Crystal & Space group & Theory & Result \\
\hline
Tl$_{3}$BiS$_{4}$ & I4/mmm & DFT-PBEsol & DOS within ~0.2 eV of E$_{F}$ 0.434 states/eV per atom; G$_{Hill}$ 17.18 GPa; isotropic Young's modulus in the Voigt–Reuss–Hill (VRH) scheme 46.59 GPa; stiffness matrix element C11 97.74 GPa; stiffness matrix element C12 52.95 GPa; stiffness matrix element C13 31.66 GPa \\
CsRb$_{2}$AgF$_{4}$ & Imm2 & PET-MAD-S 1.6 (machine-learned potential) & cell volume per atom 21.9 A^3/atom \\